Calculated properties

r2SCAN+rVV10 run on Sn(NH₂)₂F₂ (C2/m), T = 300 K finished: phonon thermal conductivity of the isotopically pure crystal = 6.8 W/m·K, CV = 2.37 MJ/(m³ K)
DFT (r2SCAN) run on anti-bixbyite Mg₃P₂, T = 600 K finished: phonon thermal conductivity of the isotopically pure crystal = 3.6 W/m·K, CV = 1.85 MJ/(m³ K), heat-capacity-weighted anharmonic linewidth (% of frequency) = 2.5, size of cubic forces relative to harmonic forces in per cent for classical thermal motion = 27